Simulation summary

Li2BaMnV2O8 [P-3] by r2SCAN+U and HSE06 -> frequency of the strongest IR mode 784 cm-1, integrated intensity of the strongest infrared absorption band 4531 km/mol, infrared intensity sum 9474 km/mol, frequency of the highest polar LO mode 936 cm-1
CaBiBS4 [C2/m] by r2SCAN+rVV10 and r2SCAN -> frequency of the strongest IR mode 888 cm-1, integrated intensity of the strongest infrared absorption band 1242 km/mol, infrared intensity sum 3387 km/mol, frequency of the highest polar LO mode 917 cm-1
Ag2MnF5 [C2/c] by r2SCAN+U and HSE06 -> frequency of the strongest IR mode 523 cm-1, integrated intensity of the strongest infrared absorption band 326 km/mol, infrared intensity sum 1780 km/mol, frequency of the highest polar LO mode 619 cm-1
Cu2WTe4 [I-42m] by r2SCAN+rVV10 and r2SCAN -> frequency of the strongest IR mode 239 cm-1, integrated intensity of the strongest infrared absorption band 106 km/mol, infrared intensity sum 145 km/mol, frequency of the highest polar LO mode 247 cm-1
Ga2Te5 [Cmc21] by r2SCAN+rVV10 and r2SCAN -> frequency of the strongest IR mode 53 cm-1, integrated intensity of the strongest infrared absorption band 838 km/mol, infrared intensity sum 1637 km/mol, frequency of the highest polar LO mode 250 cm-1
RbCdAuS2 [Pcca] by r2SCAN+rVV10 and r2SCAN -> frequency of the strongest IR mode 202 cm-1, integrated intensity of the strongest infrared absorption band 274 km/mol, infrared intensity sum 757 km/mol, frequency of the highest polar LO mode 349 cm-1
Sr2AlSbTe5 [Cmc2_1] by r2SCAN+rVV10 and r2SCAN -> frequency of the strongest IR mode 60 cm-1, integrated intensity of the strongest infrared absorption band 349 km/mol, infrared intensity sum 2690 km/mol, frequency of the highest polar LO mode 354 cm-1
nalipoite (NaLi2PO4) by r²SCAN -> frequency of the strongest IR mode 1036 cm-1, integrated intensity of the strongest infrared absorption band 720 km/mol, infrared intensity sum 3911 km/mol, frequency of the highest polar LO mode 1135 cm-1
Hf3ZrO8 [P1] by r²SCAN -> frequency of the strongest IR mode 393 cm-1, integrated intensity of the strongest infrared absorption band 2238 km/mol, infrared intensity sum 13081 km/mol, frequency of the highest polar LO mode 790 cm-1
Ba2CaB2S6 [C2/m] by r²SCAN -> frequency of the strongest IR mode 839 cm-1, integrated intensity of the strongest infrared absorption band 2117 km/mol, infrared intensity sum 5876 km/mol, frequency of the highest polar LO mode 888 cm-1
orthorhombic lithium gallium selenide by r²SCAN -> frequency of the strongest IR mode 236 cm-1, integrated intensity of the strongest infrared absorption band 135 km/mol, infrared intensity sum 1009 km/mol, frequency of the highest polar LO mode 368 cm-1
BaGaF5 [P212121] by r²SCAN -> frequency of the strongest IR mode 229 cm-1, integrated intensity of the strongest infrared absorption band 179 km/mol, infrared intensity sum 1590 km/mol, frequency of the highest polar LO mode 595 cm-1
Ca5MgSe6 [C2/m] by r2SCAN+rVV10 and r2SCAN -> frequency of the strongest IR mode 190 cm-1, integrated intensity of the strongest infrared absorption band 749 km/mol, infrared intensity sum 3935 km/mol, frequency of the highest polar LO mode 279 cm-1
RbErS2 [R-3m] by r2SCAN+rVV10 and r2SCAN -> frequency of the strongest IR mode 181 cm-1, integrated intensity of the strongest infrared absorption band 1062 km/mol, infrared intensity sum 1335 km/mol, frequency of the highest polar LO mode 300 cm-1
Bi2MgRuO6 [P21/c] by r2SCAN and HSE06 -> frequency of the strongest IR mode 106 cm-1, integrated intensity of the strongest infrared absorption band 1240 km/mol, infrared intensity sum 10659 km/mol, frequency of the highest polar LO mode 652 cm-1
lithium hexafluoroantimonate [R-3] by r²SCAN -> frequency of the strongest IR mode 638 cm-1, integrated intensity of the strongest infrared absorption band 508 km/mol, infrared intensity sum 1842 km/mol, frequency of the highest polar LO mode 700 cm-1